MgGeO3 in #99 / MACE-MPA-0+D3(BJ) (machine-learned potential) / conventional cell volume (5 atoms) 56.23 Å³
RbH2PO4 in #11 / DFT (PBE) / volume of the unit cell (16 atoms) 226.1 Å³ / volume per atom 14.13 Å³
Tl2BaNbBr8 in P2/m / r2SCAN+rVV10 / unit cell volume 424.6 Å³ / number of atoms in the cell 12 / volume per atom 35.38 Å³
Li4PdSn in P3m1 / DFT (r2SCAN) / cell volume (6 atoms) 98.76 Å³ / volume per atom 16.46 Å³
orthorhombic CsAlH4 / DFT (PBE) (remark: doubtful) / unit cell volume (Z = 4) 481.2 Å³ / volume per atom 20.05 Å³
ordered CdS0.8Se0.2 in #44 / PET-MAD-S 1.6 (machine-learned potential) / volume of the conventional unit cell (20 atoms) 520.2 Å³
La2CrRuO6 in #14 / DFT (r2SCAN) / cell volume 243.6 Å³ / number of formula units Z 2
clausthalite (PbSe) / GFN1-xTB (tight binding) / unit cell volume (Z = 4) 208.3 Å³
Mg3ZnS4 in #215 / WC / unit cell volume 173.6 Å³ / number of formula units Z 1
SrMgIn4Pd2 in #71 / PET-OMat-S (machine-learned potential) / unit-cell volume (16 atoms) 380.7 Å³
InAlBSb3 in #156 / DFT (PBEsol) / unit-cell volume 161.7 Å³ / number of atoms in the cell 6
RuGa in #71 / DFT (PBEsol) / unit-cell volume (Z = 4) 112.4 Å³ / volume per atom 14.05 Å³
HfZr2Se5Te in Cm / PBE+D3(BJ) / volume of the conventional unit cell 450.5 Å³ / number of formula units Z 2
ScMg2Zn in #51 / DFT (r2SCAN) / unit-cell volume (8 atoms) 161.8 Å³
Sr2CuSi in P21/m / DFT (r2SCAN) / cell volume (8 atoms) 233.1 Å³
Ta4Se3S5 in #156 / optB88-vdW / volume of the conventional unit cell 251.2 Å³ / number of formula units Z 1
spinel Y2MgTe4 / DFT (r2SCAN) / volume of the unit cell 1973 Å³ / number of atoms in the cell 56
ScGaN2 in #129 / DFT (r2SCAN) / conventional cell volume 84.41 Å³ / number of formula units Z 2
Ba4AgGa6AsSe10S6 in #6 / DFT (r2SCAN) / cell volume V 796.0 Å³ / number of formula units Z 1
GeSiO4 in I-4 / optB88-vdW / volume of the unit cell 171.9 Å³ / number of formula units Z 2 / volume per atom 14.32 Å³
SrPd2P4 in #139 / DFT (r2SCAN) / conventional cell volume 273.3 Å³ / number of atoms in the cell 14
La2DyAg in #139 / DFT (PBEsol) / cell volume 465.9 Å³ / number of atoms in the cell 16 / volume per atom 29.12 Å³
La2PtZn in #38 / DFT (LDA) / volume of the unit cell 194.9 Å³ / number of formula units Z 2 / volume per atom 24.36 Å³
CaCo3V4O12 in #1 / r2SCAN+U / unit cell volume (20 atoms) 199.0 Å³